DFT results

Calculations on δ-AuSn (#194) with DFT (PBE) yield a volume of the unit cell (4 atoms) of 95.48 Å³.
With DFT (r2SCAN), we obtain for Mg4Ni2PdCu (#12) a conventional cell volume of 233.8 Å³ and a number of formula units Z of 2.
With rVV10, we obtain for S (elemental sulfur) (#166) a unit cell volume (hexagonal axes) of 137.8 Å³ and a number of atoms in the cell of 6.
With CHGNet 0.3.0 (machine-learned potential), we obtain for chalcopyrite copper indium selenide a unit cell volume of 405.3 Å³ and a number of atoms in the cell of 16.
With DFT (r2SCAN), we obtain for Hg4SF6 (#137) a cell volume V of 367.6 Å³ and a number of formula units Z of 2.
Calculations on Ta3Mn2 (R-3m) with DFT (r2SCAN) yield a unit-cell volume (hexagonal axes, 15 atoms) of 225.7 Å³.
With DFT (r2SCAN), we obtain for Sc3NiGa2Al3 (#189) a unit cell volume of 153.0 Å³ and a number of formula units Z of 1.
With PET-OMat-S (machine-learned potential), we obtain for PbSiGe10 (#1) a conventional cell volume of 269.4 Å³, a number of atoms in the cell of 12 and a volume per atom of 22.45 Å³.
With DFT (r2SCAN), we obtain for Zn7Ga5 (#12) a unit cell volume (24 atoms) of 380.9 Å³.
With hybrid DFT (HSE06), we obtain for BaCaSe2O6 (#148) a volume of the conventional unit cell (hexagonal axes) of 508.1 Å³ and a number of atoms in the cell of 30.
With r2SCAN+D3(BJ)-ATM, we obtain for Rb2NbSeBr3Cl2 (#42) a volume of the unit cell of 1109 Å³, a number of atoms in the cell of 36 and a volume per atom of 30.80 Å³.
Calculations on TaAs (tantalum monoarsenide) (#160) with hybrid DFT (HSE06) yield a conventional cell volume (hexagonal axes) of 208.7 Å³ and a number of atoms in the cell of 12.
Calculations on SrMgAgSn2 (#22) with DFT (PBEsol) yield a unit cell volume of 515.1 Å³ and a number of formula units Z of 4.
Calculations on MgCuP (#216) with OFR2 yield a volume of the unit cell of 192.0 Å³, a number of formula units Z of 4 and a volume per atom of 16.00 Å³.
With hybrid DFT (HSE06), we obtain for Zn2Ga3AlIn2 (#71) a cell volume (16 atoms) of 310.4 Å³.
Calculations on SrIn2RuO6 (#173) with DFT (r2SCAN) yield a volume of the conventional unit cell of 791.4 Å³, a number of formula units Z of 6 and a volume per atom of 13.19 Å³.